With r²SCAN+rVV10, we obtain for monoclinic Rb₂Li₂P₂S₆ (space group C2/m) an electric field gradient V_zz at Rb of 3.50 ×10²¹ V/m², an asymmetry parameter of the electric field gradient at Rb of 0.14, a magnitude of the Rb quadrupole coupling constant of 11.3 MHz, a frequency of the uppermost Rb NQR line of 5.67 MHz, an electric field gradient V_zz at Li of 0.187 ×10²¹ V/m² and an asymmetry parameter of the electric field gradient at Li of 0.97.

With r²SCAN+rVV10, we obtain for monoclinic C₁₄H₁₅ClO₂ (space group P2₁) a hole effective mass along the b axis of 9.5 m_e, a hole effective mass m_h* at 31° from the (100) normal of 10 m_e and an effective mass of holes at an angle of 8° to [10−1] of 40 m_e.

Calculations on Mo₂B(001)/GaP(100) with r²SCAN+rVV10 (remark: this method failed a lab check: work of separation) yield a work of separation (WoS) of 3.73 J m-2.

With r²SCAN, we obtain for tetragonal La₂MgPd₃Ga₄ intermetallic (space group P-4m2) an electric field gradient V_zz at La of 8.03 ×10²¹ V/m², an asymmetry parameter of the electric field gradient at La of 0.14, a magnitude of the La quadrupole coupling constant of 40.0 MHz, a frequency of the uppermost La NQR line of 8.55 MHz, an electric field gradient V_zz at Mg of -0.44 ×10²¹ V/m² and an asymmetry parameter of the electric field gradient at Mg of 0.00.